When D023 hafnium trialuminide is calculated with r2SCAN + spin-orbit coupling (remark: The undoped crystal's own electrons and holes change the coefficient by 10 μV/K or more up to 10²¹ per cm³ at 300 K, up to 10²¹ at 600 K and up to 10²¹ at 900 K, and the second set's often at heavier doping and lower temperature too. Those values, of which some even have their sign reversed, hang on the overlap, and on giving electrons and holes the same relaxation time), the undoped conductivity over relaxation time (a, 300 K) is 510 ×10¹⁸ per Ω m s, the undoped conductivity over relaxation time (a, 600 K) is 510 ×10¹⁸ per Ω m s, the undoped conductivity over relaxation time (a, 900 K) is 510 ×10¹⁸ per Ω m s, the undoped conductivity over relaxation time (c, 300 K) is 270 ×10¹⁸ per Ω m s, the undoped conductivity over relaxation time (c, 600 K) is 270 ×10¹⁸ per Ω m s and the undoped conductivity over relaxation time (c, 900 K) is 270 ×10¹⁸ per Ω m s.
We ran r2SCAN + spin-orbit coupling on Ca4GeSi in No. 166 (remark: The undoped crystal's own electrons and holes change the coefficient by 10 μV/K or more up to 10¹⁹ per cm³ at 600 K and up to 10²⁰ at 900 K, and the second set's often at heavier doping and lower temperature too. Those values, of which some even have their sign reversed, hang on the gap, and on giving electrons and holes the same relaxation time. r2SCAN usually makes a gap too narrow) and found that its undoped conductivity over relaxation time (a, 600 K) is 0.017 ×10¹⁸ per Ω m s, its undoped conductivity over relaxation time (a, 900 K) is 0.34 ×10¹⁸ per Ω m s, its undoped conductivity over relaxation time (c, 600 K) is 0.017 ×10¹⁸ per Ω m s and its undoped conductivity over relaxation time (c, 900 K) is 0.33 ×10¹⁸ per Ω m s.
When Ga3PTe3 in No. 8 is calculated with HSE06 + spin-orbit coupling, the undoped conductivity over relaxation time (300 K) is 0.00073 ×10¹⁸ per Ω m s, the undoped conductivity over relaxation time (600 K) is 0.094 ×10¹⁸ per Ω m s and the undoped conductivity over relaxation time (900 K) is 0.68 ×10¹⁸ per Ω m s.
When SnIn2Te in No. 122 is calculated with HSE06 + spin-orbit coupling, the undoped conductivity over relaxation time (300 K) is 0.028 ×10¹⁸ per Ω m s, the undoped conductivity over relaxation time (600 K) is 0.35 ×10¹⁸ per Ω m s and the undoped conductivity over relaxation time (900 K) is 1.0 ×10¹⁸ per Ω m s.
We ran r2SCAN + spin-orbit coupling on DyP in Fm-3m (remark: The undoped crystal's own electrons and holes change the coefficient by 10 μV/K or more up to 10²⁰ per cm³ at 300 K, up to 10²¹ at 600 K and up to 10²¹ at 900 K, and the second set's often at heavier doping and lower temperature too. Those values, of which some even have their sign reversed, hang on the overlap, and on giving electrons and holes the same relaxation time. r2SCAN can close a real gap. In the DFT code and without spin-orbit coupling, HSE06 gives these bands no gap) and found that its undoped conductivity over relaxation time (300 K) is 77 ×10¹⁸ per Ω m s, its undoped conductivity over relaxation time (600 K) is 79 ×10¹⁸ per Ω m s and its undoped conductivity over relaxation time (900 K) is 82 ×10¹⁸ per Ω m s.
When Ag2As3 in No. 12 is calculated with HSE06 + spin-orbit coupling, the undoped conductivity over relaxation time (600 K) is 0.010 ×10¹⁸ per Ω m s and the undoped conductivity over relaxation time (900 K) is 0.21 ×10¹⁸ per Ω m s.
When Cd3Hg2SeS4 in No. 119 is calculated with r2SCAN + spin-orbit coupling (remark: The undoped crystal's own electrons and holes change the coefficient by 10 μV/K or more up to 10¹⁸ per cm³ at 600 K and up to 10¹⁹ at 900 K, and the second set's often at heavier doping and lower temperature too. Those values, of which some even have their sign reversed, hang on the gap, and on giving electrons and holes the same relaxation time. r2SCAN usually makes a gap too narrow), the undoped conductivity over relaxation time (a, 300 K) is 0.00012 ×10¹⁸ per Ω m s, the undoped conductivity over relaxation time (a, 600 K) is 0.044 ×10¹⁸ per Ω m s, the undoped conductivity over relaxation time (a, 900 K) is 0.36 ×10¹⁸ per Ω m s, the undoped conductivity over relaxation time (c, 300 K) is 9.7e-05 ×10¹⁸ per Ω m s, the undoped conductivity over relaxation time (c, 600 K) is 0.034 ×10¹⁸ per Ω m s and the undoped conductivity over relaxation time (c, 900 K) is 0.28 ×10¹⁸ per Ω m s.
We ran r2SCAN + spin-orbit coupling on ZnGa2Te4 (zinc gallium telluride) in No. 111 (remark: The undoped crystal's own electrons and holes change the coefficient by 10 μV/K or more up to 10¹⁸ per cm³ at 900 K, and the second set's often at heavier doping and lower temperature too. Those values hang on the gap, and on giving electrons and holes the same relaxation time. r2SCAN usually makes a gap too narrow. HSE06 gives these bands a gap of 1.08 eV) and found that its undoped conductivity over relaxation time (a, 600 K) is 0.0026 ×10¹⁸ per Ω m s, its undoped conductivity over relaxation time (a, 900 K) is 0.066 ×10¹⁸ per Ω m s, its undoped conductivity over relaxation time (c, 600 K) is 0.0031 ×10¹⁸ per Ω m s and its undoped conductivity over relaxation time (c, 900 K) is 0.076 ×10¹⁸ per Ω m s.
We ran r2SCAN + spin-orbit coupling on SnScAgS4 in No. 74 (remark: The undoped crystal's own electrons and holes change the coefficient by 10 μV/K or more up to 10¹⁹ per cm³ at 600 K and up to 10²⁰ at 900 K, and the second set's often at heavier doping and lower temperature too. Those values, of which some even have their sign reversed, hang on the gap, and on giving electrons and holes the same relaxation time. r2SCAN usually makes a gap too narrow. HSE06 gives these bands a gap of 0.92 eV) and found that its undoped conductivity over relaxation time (a, 300 K) is 0.0015 ×10¹⁸ per Ω m s, its undoped conductivity over relaxation time (a, 600 K) is 0.15 ×10¹⁸ per Ω m s, its undoped conductivity over relaxation time (a, 900 K) is 0.84 ×10¹⁸ per Ω m s, its undoped conductivity over relaxation time (b, 300 K) is 0.0016 ×10¹⁸ per Ω m s, its undoped conductivity over relaxation time (b, 600 K) is 0.14 ×10¹⁸ per Ω m s and its undoped conductivity over relaxation time (b, 900 K) is 0.80 ×10¹⁸ per Ω m s.
When SnAg2BaSe3S in No. 1 is calculated with HSE06 + spin-orbit coupling, the undoped conductivity over relaxation time (600 K) is 0.00018 ×10¹⁸ per Ω m s and the undoped conductivity over relaxation time (900 K) is 0.0076 ×10¹⁸ per Ω m s.
When Pt2LaB in No. 180 is calculated with r2SCAN + spin-orbit coupling (remark: The undoped crystal's own electrons and holes change the coefficient by 10 μV/K or more up to 10²¹ per cm³ at 300 K, up to 10²¹ at 600 K and up to 10²¹ at 900 K, and the second set's often at heavier doping and lower temperature too. Those values, of which some even have their sign reversed, hang on the overlap, and on giving electrons and holes the same relaxation time. r2SCAN can close a real gap. HSE06 gives these bands no gap), the undoped conductivity over relaxation time (a, 300 K) is 100 ×10¹⁸ per Ω m s, the undoped conductivity over relaxation time (a, 600 K) is 100 ×10¹⁸ per Ω m s, the undoped conductivity over relaxation time (a, 900 K) is 100 ×10¹⁸ per Ω m s, the undoped conductivity over relaxation time (c, 300 K) is 170 ×10¹⁸ per Ω m s, the undoped conductivity over relaxation time (c, 600 K) is 170 ×10¹⁸ per Ω m s and the undoped conductivity over relaxation time (c, 900 K) is 170 ×10¹⁸ per Ω m s.
We ran HSE06 + spin-orbit coupling on ZnBaPF in No. 129 and found that its undoped conductivity over relaxation time (a, 600 K) is 0.00012 ×10¹⁸ per Ω m s, its undoped conductivity over relaxation time (a, 900 K) is 0.0097 ×10¹⁸ per Ω m s, its undoped conductivity over relaxation time (c, 600 K) is 5.6e-06 ×10¹⁸ per Ω m s and its undoped conductivity over relaxation time (c, 900 K) is 0.00035 ×10¹⁸ per Ω m s.
When CaZn2P2 in P-3m1 is calculated with HSE06 + spin-orbit coupling, the undoped conductivity over relaxation time (a, 900 K) is 0.0013 ×10¹⁸ per Ω m s and the undoped conductivity over relaxation time (c, 900 K) is 0.00048 ×10¹⁸ per Ω m s.
When NaPd3Si2 in Imm2 is calculated with HSE06 + spin-orbit coupling, the undoped conductivity over relaxation time (300 K) is 210 ×10¹⁸ per Ω m s, the undoped conductivity over relaxation time (600 K) is 210 ×10¹⁸ per Ω m s and the undoped conductivity over relaxation time (900 K) is 210 ×10¹⁸ per Ω m s.
When Ge3As2P in No. 12 is calculated with HSE06 + spin-orbit coupling, the undoped conductivity over relaxation time (best conducting, 600 K) is 0.00089 ×10¹⁸ per Ω m s, the undoped conductivity over relaxation time (best conducting, 900 K) is 0.039 ×10¹⁸ per Ω m s, the undoped conductivity over relaxation time (second, 600 K) is 0.00057 ×10¹⁸ per Ω m s, the undoped conductivity over relaxation time (second, 900 K) is 0.028 ×10¹⁸ per Ω m s, the undoped conductivity over relaxation time (third, 600 K) is 0.00041 ×10¹⁸ per Ω m s and the undoped conductivity over relaxation time (third, 900 K) is 0.017 ×10¹⁸ per Ω m s.
When In2Bi4S9 in No. 165 is calculated with r2SCAN + spin-orbit coupling (remark: The undoped crystal's own electrons and holes change the coefficient by 10 μV/K or more up to 10¹⁸ per cm³ at 600 K and up to 10¹⁹ at 900 K, and the second set's often at heavier doping and lower temperature too. Those values hang on the gap, and on giving electrons and holes the same relaxation time. r2SCAN usually makes a gap too narrow. HSE06 gives these bands a gap of 0.86 eV), the undoped conductivity over relaxation time (a, 300 K) is 8e-06 ×10¹⁸ per Ω m s, the undoped conductivity over relaxation time (a, 600 K) is 0.0089 ×10¹⁸ per Ω m s and the undoped conductivity over relaxation time (a, 900 K) is 0.12 ×10¹⁸ per Ω m s.